BaLaCuS$_{3}$ [Pnma], temperature: 300, mass of: Cu, mass: 190.0 by Boltzmann equation in the hybrid HSE06, with Cu's mass set to 190 -> wave-like tunneling fraction of κ$_{L}$ at 300 K from the HSE06 Boltzmann transport equation with one element's atomic mass altered 13.81 %, 4ph share of the total scattering rate of heat-carrying phonons at 300 K (HSE06 phonon BTE, mass substitution on one element) 6.7 %, MFP above which phonons carry half of the heat at 300 K (HSE06 Boltzmann transport, mass of one element altered) 27.2 nm, κ$_{L}$ along a at 300 K (HSE06 BTE, one element's mass changed) 1.23 W m⁻¹ K⁻¹, BTE-calculated LTC along the b axis at 300 K using the HSE06 hybrid functional with one element assigned a different mass 1.74 W m⁻¹ K⁻¹, HSE06 phonon thermal conductivity in the c direction at 300 K from the Boltzmann transport equation with the mass of one atomic species changed 1.19 W m⁻¹ K⁻¹